r²SCAN+rVV10 run on C7H6NNaO3S2 in P212121 finished: energy above hull = 217 meV/atom, cohesive energy = 4.83 eV/atom, density = 1.77 g/cm³
r2SCAN run on ordered TiGe0.5Si1.5 in Pmmn finished: lowest plasma frequency of any direction = 1.94 eV, highest plasma frequency of any direction = 3.47 eV, plasma frequency along a = 3.13 eV, plasma frequency along b = 3.47 eV, plasma frequency along c = 1.94 eV, root-mean-square Fermi velocity = 4.60 10⁵ m/s
r²SCAN shifted to the HSE06 gap run on RbTl2Rh3F12 in R-3m finished: onset of direct absorption at 1 per μm = 3.41 eV, computed onset above band gap = 0.17 eV, onset of direct absorption at 10 per μm = 3.67 eV, direct absorption at 589 nm = 0.00 per μm, efficiency of an ideal solar cell 0.5 μm thick by direct absorption = 1.7 %
r²SCAN+rVV10 run on AgHg2I5 in P1 finished: mean Bader charge (Ag) = 0.34 e, mean Bader charge (Hg) = 0.45 e, mean Bader charge (I) = -0.25 e
r2SCAN run on argutite (GeO2), As_{Ge}-Sb_{Ge} associate finished: lowest energy found relative to the nearest pair (charge +2, 4.41 Å apart) = -0.10 eV
r²SCAN+rVV10 with HSE06 band edges run on trigonal Se (10-10) with a monoclinic SrGeO3 (11-1) overlayer finished: valence offset (film less substrate) = -2.50 eV, conduction offset (film less substrate) = 1.20 eV
r²SCAN+rVV10 run on NaScPo2 in R-3m finished: hole mass (in the ab plane) = 0.24 m_e, hole mass (along c) = 2.6 m_e
r2SCAN run on valentinite (Sb2O3), (100) face, terminated by Sb over O finished: outer atoms move out from slab middle (Sb) = -0.11 Å
HSE06 run on ordered Mg0.5Cd0.25Zn0.25S in I-42m finished: lattice thermal conductivity in its best direction at 300 K by the Boltzmann equation in HSE06 = 11.54 W/(m K)
PBEsol run on BaCaAl4Se4Te4 in C222 finished: volume = 29.6 Å³ per atom
r2SCAN run on BaLa2O4 in Cmcm finished: isochoric specific heat at 298 K = 0.325 J/(g K)
r2SCAN run on Ca3Pt2As3 in Cmcm finished: mean Bader basin volume (Ca) = 13.8 Å³, mean Bader basin volume (Pt) = 27.2 Å³, mean Bader basin volume (As) = 26.5 Å³
r²SCAN+U+rVV10 run on Mn2PdI6 in P-31m finished: formation energy = -0.62 eV per atom
r²SCAN+rVV10 run on ZrSe2/phosphorene vdW heterojunction finished: binding energy = 16.7 meV/Å², spacing = 3.43 Å, interface dipole = 0.0865 eV
r2SCAN run on (10-2)-oriented I2O5 surface in P21/c finished: surface energy = 0.30 J/m²
r²SCAN+SOC run on Sr2Ag2ZrS5 in C2/m, electrons (remark: The undoped crystal's own electrons and holes change the coefficient by 10 μV/K or more up to 10¹⁸ per cm³ at 600 K and up to 10¹⁹ at 900 K, and the second set's often at heavier doping and lower temperature too. Those values hang on the gap, and on giving electrons and holes the same relaxation time. r2SCAN usually makes a gap too narrow. HSE06 gives these bands a gap of 1.16 eV) finished: highest power factor over relaxation time (300 K) = 6.6 ×10¹⁰ W/(m K² s), highest power factor over relaxation time (600 K) = 15 ×10¹⁰ W/(m K² s), highest power factor over relaxation time (900 K) = 23 ×10¹⁰ W/(m K² s)